Calculations on Pd4CuAg3 in I4/mmm, no. 139 with r2SCAN yield a reflectivity for light of wavelength 450 nm of 51 %, a reflectivity for light of wavelength 550 nm of 58 %, a reflectivity for light of wavelength 633 nm of 61 % and a reflectivity for light of wavelength 650 nm of 61 %. With r2SCAN+D4, we obtain for Bi2OSe2 in P4/nmm, no. 129 an E_exfol of 30.2 meV/Å^2 and an exfoliation energy without dispersion correction of 16.36 meV/Å^2. With r2SCAN+rVV10, against HSE06's band edges, we obtain for a Li atom occupying a Zn lattice site in ordered Mg0.25Cd0.5Zn0.25Se in I-4, no. 82 a depth of the donor charge transition level from the CBM of 2.08 eV, an acceptor charge transition level referenced to the VBM of 0.15 eV and a deepest defect level measured from the nearest band edge of 0.15 eV. Calculations on CaMg2Au2 in I4/mmm, no. 139 with PBEsol yield an elastic constant C33 of 116.9 GPa, an elastic constant C44 of 18.74 GPa, a direction-averaged ωp of 6.066 eV, an intraband plasma frequency ωp (E ∥ ab) of 5.915 eV, a c-axis unscreened plasma energy of 6.355 eV and a (ρλ)_avg over directions of 11.98 10⁻¹⁶ Ω m². Calculations on La3TiO6 in Cmc21, no. 36 with HSE06 yield a calculated smallest direct gap of 1.76 eV. With r2SCAN, we obtain for BaSrRhGe in R3m (-1% biaxial strain in the (0001) plane) a volume per atom of 35 Å³/atom. Calculations on the Y4SiTe3(201) surface in Cmmm, no. 65 with r2SCAN (remark: on (201), N next to Y, H to Si and Y) yield a DFT-r2SCAN reaction barrier for NH3 dissociation starting from the free molecule and clean surface of 0.03 eV, an energy barrier for NH3 dissociation from the molecularly adsorbed state (r²SCAN) of 1.07 eV, an ETS for NH3 dissociation in r2SCAN of 0.03 eV and an adsorption energy ΔE_ads of NH3 dissociated into neighboring fragments, calculated with r2SCAN of -0.64 eV. Calculations on Sr2CaP4 in Fdd2, no. 43 with r2SCAN yield a NLO coefficient d_powder of 14.3 pm/V, a maximum second-order NLO coefficient d for co-polarized fundamental and SH waves of 22.1 pm/V and a Miller's rule coefficient Δ of 0.033 pm/V. Calculations on lithium metaborate in C2/m, no. 12 (gap: HSE06, wavelength: 589, thickness: 500) with r2SCAN with independent particles and HSE06's gap, at 589 nm yield a sub-direct-gap refractive index n(589 nm) of 1.62 and a Δn at 589 nm (for hν < direct Eg) of 0.251. With r2SCAN shifted to the HSE06 gap, we obtain for Sr3RuN3 in Cmcm a calculated absorption onset energy minus bandgap of 0.17 eV, an E_onset (direct absorption, α = 10/μm) of 1.43 eV, an α_direct at λ = 589 nm of 25 per μm and a maximum theoretical PV efficiency for a 0.5-micrometer-thick absorber (direct absorption only) of 25.0 %. With HSE06 + SOC, we obtain for positive charge carriers (holes) in ordered Cd0.5Zn0.5Te in I-42d, no. 122 a 600 K Seebeck coefficient when doped to 1e+18 carriers per cubic centimeter of 553 μV/K, a 600 K Seebeck coefficient when doped to 1e+19 carriers per cubic centimeter of 356 μV/K, a 600 K Seebeck coefficient when doped to 1e+20 carriers per cubic centimeter of 173 μV/K and a 600 K Seebeck coefficient when doped to 1e+21 carriers per cubic centimeter of 58 μV/K. With r2SCAN, we obtain for BaRhAgGe in P4/nmm, no. 129 a stiffness matrix element C11 of 93.2 GPa, a stiffness matrix element C12 of 46.2 GPa, a stiffness matrix element C13 of 36.3 GPa, a stiffness matrix element C33 of 69.5 GPa, a stiffness matrix element C44 of 10.6 GPa and a stiffness matrix element C66 of 49.3 GPa. Calculations on IrSiS in P21/c with PBEsol (remark: without LO-TO splitting) yield a top zone-centre optical mode of 521 cm^-1. With r2SCAN, we obtain for SrSbTeO6 in P-31c, no. 163 a Pugh's ratio B/G of 2.37, a longitudinal speed of sound of 5.20 km s⁻¹, a shear-wave speed cs of 2.70 km s⁻¹, a vm of 3.02 km s⁻¹, a Debye temperature (ΘD) of 364 K and a κ_min of 0.97 W/mK. With r2SCAN+U, we obtain for Cu2Mg(PO4)2 in P-1, no. 2 a bulk elastic modulus of 113 GPa. Calculations on InBi on β-Ga2O3(100) with r2SCAN with HSE06 band edges (remark: this method failed its lab check) yield a Schottky barrier to the valence band of 3.45 eV. With r2SCAN+rVV10, we obtain for MgPuBr6 in P-31m, no. 162 an E(VB) − E(VB−1) in the spin channel of the valence-band maximum of 0.00 eV. Calculations on Th(AsO4)F in C2/m, no. 12 with r2SCAN yield a size of the As NMR quadrupolar coupling CQ of 45.2 MHz, a highest pure quadrupole resonance frequency of arsenic of 24.2 MHz, a Vzz at the F nucleus of 3.13 ×10²¹ V/m² and an EFG asymmetry (F) of 0.51. With r2SCAN, we obtain for VBe8Sn3Si4P16 in I-4 (remark: the magnetic order is undecided) a maximum local moment m_max of 1.00 Bohr magnetons, a saturation magnetisation μ_0M_s of 0.02 T and an energetic preference for ferromagnetism over the lowest-lying alternative ordering of -9 meV per magnetic atom. Calculations on Ca2AlGeO6 in Fm-3m, no. 225 with r2SCAN+rVV10 yield a shear modulus of elasticity of 116 GPa and an elastic modulus of 291 GPa. Calculations on C4H20N18O2 in P-1, no. 2 with r2SCAN+rVV10 yield an electron effective mass m* of 4.50 m₀. Calculations on HoIrGe in Pnma, no. 62 with r2SCAN yield an average QTAIM atomic volume of Ho of 15.2 Å^3, an average QTAIM atomic volume of Ir of 23.3 Å^3 and an average QTAIM atomic volume of Ge of 16.6 Å^3. With r2SCAN, we obtain for the Ta4PtC3(10-10) surface in P63/mmc, no. 194 a workfunction of 3.9 eV. Calculations on C10H7BrN2 in P21/c, no. 14 with r2SCAN+rVV10 yield an electron effective mass along b of 2.8 m₀, an electron effective mass me* at 20° to [10−1] of 3.0 m₀ and an electron effective mass me* at 9° to [101] of 3.3 m₀. Calculations on LaYCo4P4 in P4/mmm, no. 123 with r2SCAN yield a plasma frequency of 3.95 eV, a vF,rms of 4.56 ×10⁵ m/s, a figure of merit ρ0λ of 14.8 ×10⁻¹⁶ Ω m², a lowest Drude plasma frequency of 3.93 eV, a largest principal value of ωp of 4.01 eV and a resistivity × MFP along the best axis of 14.5 ×10⁻¹⁶ Ω m². With r2SCAN+rVV10 with HSE06 band edges, we obtain for Cmc21 Gd3GaO6(110) on R-3m KHoS2(0001) (remark: 4f levels left out) a valence band step from KHoS2 to Gd3GaO6 of -2.29 eV and a conduction band step from KHoS2 to Gd3GaO6 of -0.15 eV. Calculations on the neutral Al vacancy (site 1 of 3) in In2Ga2Al3N7 in R3m, no. 160 (supercell size: 42 atoms, reference: pure elements) with r2SCAN+rVV10 yield a formation energy of 8.8 eV. With r2SCAN, we obtain for SrNiPdZn in R3m, no. 160 a DOS(EF) of 0.38 per eV per atom. Calculations on NiPtCu in Imm2 with r2SCAN (remark: metallic, and in good metals electrons carry most of the heat) yield a Pugh's ratio B/G of 2.79, a longitudinal speed of sound of 4.57 km s⁻¹, a shear-wave speed cs of 2.25 km s⁻¹, a vm of 2.53 km s⁻¹, a Debye temperature (ΘD) of 322 K and a κ_min of 0.93 W/mK. With r2SCAN+rVV10, we obtain for BeAl2S4 in I-42m, no. 121 a density of 2.39 g/cm^3, an energy relative to competing phases of -2 meV atom⁻¹ and a cohesive energy (E_coh) of 4.63 eV atom⁻¹. With r2SCAN+U+rVV10, we obtain for TlNiCrCl6 in P312, no. 149 an electron effective mass mn* (density of states) of 11 m₀, a conduction band effective density of states Nc at 300 K of 8.6e+20 cm^-3, an energy distance to the next-lowest conduction band with the same spin orientation of 0.00 eV, an effective mass of holes of 1.5 m₀, a m*_DOS,h of 2.5 m₀ and an effective density of states in the valence band at 300 K of 9.7e+19 cm^-3. With r2SCAN, we obtain for the (112) surface of Li2MgGeTe4 in I-4 a surface energy γ of 0.4 J/m2.